Simulation summary

Task: estimate the r²SCAN+rVV10 result for Ba₂AuS₃ in Immm (remark: metallic, and in good metals electrons carry most of the heat).
Answer: B/G 1.97, P-wave velocity V_P 3.90 km s⁻¹, sound velocity v_T (shear mode) 2.14 km s⁻¹, mean acoustic wave velocity 2.39 km s⁻¹, Debye temperature (Θ_D) 235 K and theoretical minimum κ_L 0.50 W/(m K)

Task: estimate the r²SCAN+U result for MnCr2TaO8 in Cmmm.
Answer: B/G 2.00, P-wave velocity V_P 7.72 km s⁻¹, sound velocity v_T (shear mode) 4.23 km s⁻¹, mean acoustic wave velocity 4.71 km s⁻¹, Debye temperature (Θ_D) 648 K and theoretical minimum κ_L 1.9 W/(m K)

Task: estimate the r2SCAN result for Sc2RhPdGa4 in Amm2 (remark: metallic, and in good metals electrons carry most of the heat).
Answer: B/G 2.59, P-wave velocity V_P 5.06 km s⁻¹, sound velocity v_T (shear mode) 2.56 km s⁻¹, mean acoustic wave velocity 2.87 km s⁻¹, Debye temperature (Θ_D) 334 K and theoretical minimum κ_L 0.87 W/(m K)

Task: estimate the r2SCAN result for CaIrAlSi2 in I-4m2 (remark: metallic, and in good metals electrons carry most of the heat).
Answer: B/G 1.77, P-wave velocity V_P 5.92 km s⁻¹, sound velocity v_T (shear mode) 3.36 km s⁻¹, mean acoustic wave velocity 3.74 km s⁻¹, Debye temperature (Θ_D) 434 K and theoretical minimum κ_L 1.1 W/(m K)

Q: What does r²SCAN+U give for Mn2FeTaO6 in R3?
A: The B/G is 2.41, the P-wave velocity V_P is 6.56 km s⁻¹, the sound velocity v_T (shear mode) is 3.39 km s⁻¹, the mean acoustic wave velocity is 3.80 km s⁻¹, the Debye temperature (Θ_D) is 506 K and the theoretical minimum κ_L is 1.5 W/(m K).

Task: estimate the r²SCAN+rVV10 result for BiInS₂ in R3̄m.
Answer: B/G 3.51, P-wave velocity V_P 3.82 km s⁻¹, sound velocity v_T (shear mode) 1.74 km s⁻¹, mean acoustic wave velocity 1.96 km s⁻¹, Debye temperature (Θ_D) 199 K and theoretical minimum κ_L 0.47 W/(m K)

Task: estimate the r²SCAN+U result for MgNi₂O₃ in Immm.
Answer: B/G 1.67, P-wave velocity V_P 7.86 km s⁻¹, sound velocity v_T (shear mode) 4.53 km s⁻¹, mean acoustic wave velocity 5.03 km s⁻¹, Debye temperature (Θ_D) 715 K and theoretical minimum κ_L 2.1 W/(m K)

Task: estimate the r2SCAN result for AuAl₅S₈ in F4̄3m.
Answer: B/G 2.55, P-wave velocity V_P 6.22 km s⁻¹, sound velocity v_T (shear mode) 3.16 km s⁻¹, mean acoustic wave velocity 3.54 km s⁻¹, Debye temperature (Θ_D) 399 K and theoretical minimum κ_L 1.0 W/(m K)

Task: estimate the r²SCAN+rVV10 result for La₄SbTe₂S in P2/m (remark: metallic, and in good metals electrons carry most of the heat).
Answer: B/G 1.91, P-wave velocity V_P 4.16 km s⁻¹, sound velocity v_T (shear mode) 2.31 km s⁻¹, mean acoustic wave velocity 2.57 km s⁻¹, Debye temperature (Θ_D) 241 K and theoretical minimum κ_L 0.49 W/(m K)

Task: estimate the r²SCAN+rVV10 result for RbMnTe₂ in I4̄m2 (remark: metallic, and in good metals electrons carry most of the heat).
Answer: B/G 2.52, P-wave velocity V_P 2.84 km s⁻¹, sound velocity v_T (shear mode) 1.45 km s⁻¹, mean acoustic wave velocity 1.62 km s⁻¹, Debye temperature (Θ_D) 148 K and theoretical minimum κ_L 0.30 W/(m K)

Q: What does r2SCAN give for Ti₂MnCoIr₂Ga₂ in P4̄m2 (remark: metallic, and in good metals electrons carry most of the heat)?
A: The B/G is 2.56, the P-wave velocity V_P is 5.05 km s⁻¹, the sound velocity v_T (shear mode) is 2.56 km s⁻¹, the mean acoustic wave velocity is 2.87 km s⁻¹, the Debye temperature (Θ_D) is 355 K and the theoretical minimum κ_L is 0.98 W/(m K).

Q: What does r²SCAN+rVV10 give for Y6ZnTe3S2 in C2/m (remark: metallic, and in good metals electrons carry most of the heat)?
A: The B/G is 1.66, the P-wave velocity V_P is 4.77 km s⁻¹, the sound velocity v_T (shear mode) is 2.76 km s⁻¹, the mean acoustic wave velocity is 3.06 km s⁻¹, the Debye temperature (Θ_D) is 309 K and the theoretical minimum κ_L is 0.66 W/(m K).